DFT results

Compound, Theory, Remark, Result
"glassy ZnO–SiO2–WO3 (55 mol% ZnO, 30 mol% SiO2, 15 mol% WO3)", r²SCAN with HSE06's shift, a learned potential made the glass, computed Tauc gap 4.33 eV; refractive index at 633 nm 1.823
"glassy Al2O3–TiO2–HfO2 (51.5 mol% Al2O3, 37.9 mol% TiO2, 10.6 mol% HfO2)", r²SCAN with HSE06's shift, a learned potential made the glass, computed Tauc gap 4.253 eV; refractive index at 633 nm 1.906
amorphous Si35Ge31Se34, r²SCAN with HSE06's shift, "a learned potential made the glass; this method failed a lab check: Tauc gap, between like materials", computed Tauc gap 1.124 eV
amorphous Si85Mg9Al6 oxide, r²SCAN with HSE06's shift, a learned potential made the glass, computed Tauc gap 7.071 eV; refractive index at 633 nm 1.490